Computed values

Ca5MgTe6 (space group C2/m), Te_i
functional: DFT-HSE06
remark: further charges may be stable
transition level above valence band (+2/0): 0.40 eV
transition level below conduction band (+2/0): 1.97 eV
transition level above valence band (0/-2): 2.36 eV
transition level below conduction band (0/-2): 0.02 eV

MgCdSn2As4 (space group I-4), Al on Mg's site
functional: r2SCAN+rVV10 with HSE06 band edges
remark: further charges may be stable
transition level above valence band (+1/0): 0.83 eV
transition level below conduction band (+1/0): 0.01 eV

monoclinic bismuth scandium oxide, Bi_Sc, site 4c at 0.25 0.25 0
functional: DFT-HSE06
remark: further charges may be stable
transition level above valence band (+2/0): 1.79 eV
transition level below conduction band (+2/0): 2.10 eV

CaAl2SiO6 (space group Cc), V_Al, site 4a at 0.01 0.41 0.52
functional: DFT-HSE06
transition level above valence band (-2/-3): 2.72 eV
transition level below conduction band (-2/-3): 3.93 eV

CaSc2O4 (space group Fd-3m), Li on Ca's site
functional: DFT-HSE06
transition level above valence band (+1/0): 0.60 eV
transition level below conduction band (+1/0): 4.97 eV
transition level above valence band (0/-1): 0.77 eV
transition level below conduction band (0/-1): 4.80 eV

amorphous zinc-tin-oxygen (20 at.% Zn, 20 at.% Sn and 60 at.% O), electrons trapped by the film itself, mean over sites
functional: DFT-r2SCAN
remark: the same calculation in HSE06 failed its lab check; a learned potential made the glass; only 1 of 6 sites gave a value
transition level above valence band (0/-2): 2.23 eV

delafossite AgInO2 (space group R-3m), Ag on In's site
functional: r2SCAN with HSE06 band edges
transition level above valence band (+2/+1): 0.07 eV
transition level below conduction band (+2/+1): 1.55 eV
transition level above valence band (+1/0): 0.48 eV
transition level below conduction band (+1/0): 1.13 eV
transition level above valence band (0/-1): 1.34 eV
transition level below conduction band (0/-1): 0.27 eV

4M-yttrium selenide fluoride, Se_F, site 2e at 0.55 0.25 0.04
functional: DD-RSH-CAM
transition level above valence band (+1/-1): 1.84 eV
transition level below conduction band (+1/-1): 1.87 eV

4H-carborundum, Mg_Si–S_C
functional: DFT-r2SCAN
transition level above valence band (+1/0): 0.15 eV

ordered CdSe0.5S0.5 (space group P-4m2), In_Cd
functional: DFT-HSE06
transition level above valence band (+1/0): 1.74 eV
transition level below conduction band (+1/0): 0.02 eV

ordered Ga1.5Al0.5O3 (space group P-1), H_i
functional: r2SCAN with HSE06 band edges
transition level above valence band (+1/-1): 4.15 eV
transition level below conduction band (+1/-1): 0.48 eV

ordered In0.875Ga0.125P (space group F-43m), P_Ga
functional: r2SCAN+rVV10 with HSE06 band edges
remark: further charges may be stable
transition level above valence band (+2/+1): 0.63 eV
transition level below conduction band (+2/+1): 0.77 eV
transition level above valence band (+1/0): 0.85 eV
transition level below conduction band (+1/0): 0.56 eV

Rb2TbYO4 (space group P-3m1), Rb_Tb
functional: DFT-HSE06
remark: further charges may be stable; 4f levels left out
transition level above valence band (-1/-2): 1.50 eV
transition level below conduction band (-1/-2): 3.81 eV

Ca3Ga2N4 (space group C2/c), V_N, site 8f at 0.12 0.33 0.02
functional: r2SCAN with HSE06 band edges
remark: further charges may be stable
transition level above valence band (+3/+2): 0.18 eV
transition level below conduction band (+3/+2): 3.00 eV
transition level above valence band (+2/+1): 0.51 eV
transition level below conduction band (+2/+1): 2.67 eV
transition level above valence band (+1/-1): 2.50 eV
transition level below conduction band (+1/-1): 0.68 eV

CsErCdTe3 (space group Cmcm), Zr on Er's site
functional: r2SCAN+rVV10 with HSE06 band edges
remark: 4f levels left out
transition level above valence band (+1/0): 1.13 eV
transition level below conduction band (+1/0): 1.07 eV
transition level above valence band (0/-1): 1.91 eV
transition level below conduction band (0/-1): 0.29 eV

CuInSiS4 (space group I-4), F_S
functional: DFT-HSE06
transition level above valence band (+1/0): 1.81 eV
transition level below conduction band (+1/0): 0.91 eV
transition level above valence band (0/-1): 2.03 eV
transition level below conduction band (0/-1): 0.69 eV

CdSO4·H2O (space group P21/c), In_Cd
functional: DFT-HSE06
transition level above valence band (+1/-1): 4.29 eV
transition level below conduction band (+1/-1): 1.34 eV

BiCdS2Br (space group C2/m), Tb on Cd's site, site 2c at 0 0 0.5
functional: DFT-HSE06
remark: further charges may be stable; 4f levels left out
transition level above valence band (+1/0): 2.58 eV
transition level below conduction band (+1/0): 0.00 eV

bismuth sesquioxide (Bi2O3) (space group P21/c), C_O, site 4e at 0.22 0.05 0.34
functional: DD-RSH-CAM
remark: further charges may be stable
transition level above valence band (+4/-2): 2.76 eV
transition level below conduction band (+4/-2): 1.13 eV

Ga4SnS7 (space group Pc), S on Sn's site
functional: DD-RSH-CAM
transition level above valence band (+2/+1): 0.32 eV
transition level below conduction band (+2/+1): 3.46 eV
transition level above valence band (+1/0): 0.57 eV
transition level below conduction band (+1/0): 3.20 eV
transition level above valence band (0/-2): 2.00 eV
transition level below conduction band (0/-2): 1.78 eV

titanite-type CaGe2O5 (space group C2/c), O vacancy, site 4e at 0 0.07 0.25
functional: DD-RSH-CAM
remark: further charges may be stable
transition level above valence band (+2/0): 4.49 eV
transition level below conduction band (+2/0): 1.88 eV
transition level above valence band (0/-2): 5.36 eV
transition level below conduction band (0/-2): 1.00 eV

magnesium heptaboride (MgB7) (space group Imma), V_Mg, site 4e at 0 0.25 0.63
functional: r2SCAN with HSE06 band edges
transition level above valence band (0/-1): 0.70 eV
transition level below conduction band (0/-1): 1.46 eV
transition level above valence band (-1/-2): 1.07 eV
transition level below conduction band (-1/-2): 1.09 eV

lutetium orthoniobate (LuNbO4) (space group P2/c), Lu_i
functional: r2SCAN with HSE06 band edges
transition level above valence band (+3/+2): 3.39 eV
transition level below conduction band (+3/+2): 1.58 eV

Ba3Si4P6 (space group P21/m), Se_P, site 2e at 0.1 0.25 0.41
functional: r2SCAN with HSE06 band edges
transition level above valence band (+1/0): 1.07 eV
transition level below conduction band (+1/0): 0.01 eV